Computed values

compound; space group; theory; result
tetragonal AcOCl; No. 129; r2SCAN; "band gap pressure coefficient -62.5 meV/GPa; theoretical band-gap deformation potential dE_g/d ln V 4.40 eV; theoretical direct-gap volume deformation potential aV 4.04 eV; bulk modulus under hydrostatic loading 70.4 GPa"
triclinic C18H8B2N4O4; No. 2; r2SCAN+rVV10; "band gap pressure coefficient -59.2 meV/GPa; theoretical band-gap deformation potential dE_g/d ln V 0.70 eV; theoretical direct-gap volume deformation potential aV -0.03 eV; bulk modulus under hydrostatic loading 11.8 GPa"
RbTl2Rh3F12; R-3m; r2SCAN; "band gap pressure coefficient 38.6 meV/GPa; theoretical band-gap deformation potential dE_g/d ln V -1.17 eV; theoretical direct-gap volume deformation potential aV -1.17 eV; bulk modulus under hydrostatic loading 30.3 GPa"
triclinic YAsS4; No. 2; r2SCAN+rVV10; "band gap pressure coefficient -131 meV/GPa; theoretical band-gap deformation potential dE_g/d ln V 2.45 eV; theoretical direct-gap volume deformation potential aV 2.43 eV; bulk modulus under hydrostatic loading 18.8 GPa"
orthorhombic NiBaC2; No. 38; r2SCAN; "band gap pressure coefficient 3.9 meV/GPa; theoretical band-gap deformation potential dE_g/d ln V -0.37 eV; theoretical direct-gap volume deformation potential aV 0.53 eV; bulk modulus under hydrostatic loading 94.3 GPa"
SrCu(SeO3)2; C2/c; r2SCAN; "band gap pressure coefficient 2.4 meV/GPa; theoretical band-gap deformation potential dE_g/d ln V -0.11 eV; theoretical direct-gap volume deformation potential aV -0.10 eV; slope of ln(magnetic moment) vs. ln(volume) -0.04; bulk modulus under hydrostatic loading 45.3 GPa"
monoclinic TiCuAgTe3; No. 12; r2SCAN+rVV10; "band gap pressure coefficient -40.8 meV/GPa; theoretical band-gap deformation potential dE_g/d ln V 1.82 eV; theoretical direct-gap volume deformation potential aV 1.60 eV; bulk modulus under hydrostatic loading 44.6 GPa"
trigonal Sn3As2S6; No. 147; r2SCAN+rVV10; "band gap pressure coefficient -79.4 meV/GPa; theoretical band-gap deformation potential dE_g/d ln V 2.93 eV; theoretical direct-gap volume deformation potential aV 0.31 eV; bulk modulus under hydrostatic loading 36.9 GPa"
triclinic C5H14Cl4N3Sb; No. 2; r2SCAN+rVV10; "band gap pressure coefficient -111 meV/GPa; theoretical band-gap deformation potential dE_g/d ln V 1.32 eV; theoretical direct-gap volume deformation potential aV 1.01 eV; bulk modulus under hydrostatic loading 11.9 GPa"
monoclinic C6H12O; No. 7; r2SCAN+rVV10; "band gap pressure coefficient 238 meV/GPa; theoretical band-gap deformation potential dE_g/d ln V -2.65 eV; theoretical direct-gap volume deformation potential aV -2.73 eV; bulk modulus under hydrostatic loading 11.1 GPa"
monoclinic WCaN3; No. 12; r2SCAN; "band gap pressure coefficient -12.7 meV/GPa; theoretical band-gap deformation potential dE_g/d ln V 1.57 eV; theoretical direct-gap volume deformation potential aV 2.64 eV; bulk modulus under hydrostatic loading 124 GPa"
monoclinic HfCu2Se3; No. 12; r2SCAN; "band gap pressure coefficient -41.5 meV/GPa; theoretical band-gap deformation potential dE_g/d ln V 2.10 eV; theoretical direct-gap volume deformation potential aV 0.87 eV; bulk modulus under hydrostatic loading 50.5 GPa"
triclinic In2MnSe3S; No. 1; r2SCAN+rVV10; "band gap pressure coefficient 10.1 meV/GPa; theoretical band-gap deformation potential dE_g/d ln V -0.35 eV; theoretical direct-gap volume deformation potential aV -0.35 eV; slope of ln(magnetic moment) vs. ln(volume) 0.05; bulk modulus under hydrostatic loading 34.2 GPa"
rhombohedral Li2GeTeO6; No. 146; r2SCAN; "band gap pressure coefficient 43.2 meV/GPa; theoretical band-gap deformation potential dE_g/d ln V -3.36 eV; theoretical direct-gap volume deformation potential aV -3.61 eV; bulk modulus under hydrostatic loading 77.9 GPa"
α-ThP2O7; -; r2SCAN; "band gap pressure coefficient 93.2 meV/GPa; theoretical band-gap deformation potential dE_g/d ln V -10.7 eV; theoretical direct-gap volume deformation potential aV -10.6 eV; bulk modulus under hydrostatic loading 115 GPa"
monoclinic BaCoSe2O6; No. 15; r2SCAN+U; "band gap pressure coefficient 35.8 meV/GPa; theoretical band-gap deformation potential dE_g/d ln V -1.18 eV; theoretical direct-gap volume deformation potential aV -1.18 eV; slope of ln(magnetic moment) vs. ln(volume) -0.01; bulk modulus under hydrostatic loading 33.0 GPa"
tetragonal Hg2Tl5I4Br5; No. 140; r2SCAN+rVV10; "band gap pressure coefficient -147 meV/GPa; theoretical band-gap deformation potential dE_g/d ln V 3.02 eV; theoretical direct-gap volume deformation potential aV 3.28 eV; bulk modulus under hydrostatic loading 20.6 GPa"
monoclinic CsAuI4O12; No. 5; r2SCAN; "band gap pressure coefficient 16.4 meV/GPa; theoretical band-gap deformation potential dE_g/d ln V -0.29 eV; theoretical direct-gap volume deformation potential aV -0.42 eV; bulk modulus under hydrostatic loading 17.8 GPa"
monoclinic IrInBa2O6; No. 12; r2SCAN; "band gap pressure coefficient 0.7 meV/GPa; theoretical band-gap deformation potential dE_g/d ln V -0.10 eV; theoretical direct-gap volume deformation potential aV -0.53 eV; slope of ln(magnetic moment) vs. ln(volume) 0.05; bulk modulus under hydrostatic loading 128 GPa"
Sr2SnMoO6; P21/c; r2SCAN; "band gap pressure coefficient -5.8 meV/GPa; theoretical band-gap deformation potential dE_g/d ln V 0.99 eV; theoretical direct-gap volume deformation potential aV 0.99 eV; slope of ln(magnetic moment) vs. ln(volume) 0.08; bulk modulus under hydrostatic loading 169 GPa"
sanguite (CuKCl3); No. 14; r2SCAN; "band gap pressure coefficient -17.6 meV/GPa; theoretical band-gap deformation potential dE_g/d ln V 0.29 eV; theoretical direct-gap volume deformation potential aV 0.27 eV; slope of ln(magnetic moment) vs. ln(volume) 0.04; bulk modulus under hydrostatic loading 16.4 GPa"
rhombohedral ordered CaTe0.5S0.5; No. 166; r2SCAN+rVV10; "band gap pressure coefficient -63.8 meV/GPa; theoretical band-gap deformation potential dE_g/d ln V 3.23 eV; theoretical direct-gap volume deformation potential aV 1.88 eV; bulk modulus under hydrostatic loading 50.6 GPa"
orthorhombic Fe3Tl2S4; No. 72; r2SCAN; "band gap pressure coefficient -18.1 meV/GPa; theoretical band-gap deformation potential dE_g/d ln V 0.76 eV; theoretical direct-gap volume deformation potential aV 0.55 eV; slope of ln(magnetic moment) vs. ln(volume) 0.19; bulk modulus under hydrostatic loading 41.8 GPa"
ZnRhF5; C2/c; r2SCAN; "band gap pressure coefficient 24.0 meV/GPa; theoretical band-gap deformation potential dE_g/d ln V -1.66 eV; theoretical direct-gap volume deformation potential aV -1.66 eV; bulk modulus under hydrostatic loading 69.0 GPa"